First-principles data

r2SCAN+rVV10 run on orthorhombic TiGeO4 (Cmmm, no. 65) finished: cell volume V (Z = 2) = 117.9 Å³